At the DFT-r2SCAN level, CaMgRhGe2 [I-4m2] shows a rhodium electric field gradient (EFG) asymmetry parameter of 0.00, a germanium electric field gradient (V_zz) of -4.71 ×10²¹ V/m², a germanium electric field gradient (EFG) asymmetry parameter of 0.94, a magnitude of C_Q(Ge) of 22.3 MHz and a frequency of the uppermost Ge NQR line of 3.44 MHz. At the DFT-r2SCAN level, TiMn3Co4 [Im-3m] shows a cobalt electric field gradient (EFG) asymmetry parameter of 0.00, a magnitude of C_Q(Co) of 35.2 MHz and a frequency of the uppermost Co NQR line of 7.54 MHz. At the r2SCAN+rVV10 level, cesium lithium titanium chloride (CsLiTiCl₆) [P312, No. 149] shows a titanium electric field gradient (EFG) asymmetry parameter of 0.00, a magnitude of C_Q(Ti) of 1.48 MHz, a frequency of the uppermost Ti NQR line of 0.318 MHz, a chlorine electric field gradient (V_zz) of 8.56 ×10²¹ V/m², a chlorine electric field gradient (EFG) asymmetry parameter of 0.06 and a magnitude of C_Q(Cl) of 16.9 MHz. At the DFT-r2SCAN level, CrMnPt₁₄ intermetallic [P4/mmm, No. 123] shows a chromium electric field gradient (EFG) asymmetry parameter of 0.00, a manganese electric field gradient (V_zz) of -0.15 ×10²¹ V/m² and a manganese electric field gradient (EFG) asymmetry parameter of 0.00. According to r2SCAN+rVV10, Sr₆PtBi₂ intermetallic [P-62m, No. 189] has a bismuth electric field gradient (EFG) asymmetry parameter of 0.00. At the DFT-r2SCAN level, the 119Sn Mössbauer spectrum of sodium iron tin sulfide (Na₃FeSn₃S₈) [R-3m, No. 166] shows a tin electric field gradient (EFG) asymmetry parameter of 0.34. According to DFT-r2SCAN, Sr₄CaAg intermetallic [P4/mmm, No. 123] has a calcium electric field gradient (EFG) asymmetry parameter of 0.00 and a silver electric field gradient (EFG) asymmetry parameter of 0.00. At the r2SCAN+rVV10 level, silver gold sulfide (Ag₂Au₃S₃) [C2, No. 5] shows a silver electric field gradient (EFG) asymmetry parameter of 0.96. At the DFT-r2SCAN level, HfPdAu [I4mm] shows a hafnium electric field gradient (EFG) asymmetry parameter of 0.00, a palladium electric field gradient (V_zz) of -5.97 ×10²¹ V/m² and a palladium electric field gradient (EFG) asymmetry parameter of 0.00. At the DFT-r2SCAN level, HfCu₈Au₃ intermetallic [R3m, No. 160] shows a hafnium electric field gradient (EFG) asymmetry parameter of 0.00. At the r2SCAN+rVV10 level, CH₆Cl₅Hg₂N₃ [C222₁, No. 20] shows a carbon electric field gradient (EFG) asymmetry parameter of 0.05. According to DFT-r2SCAN, ruthenium iridium boride (RuIrB₂) [P-6m2, No. 187] has a ruthenium electric field gradient (EFG) asymmetry parameter of 0.00.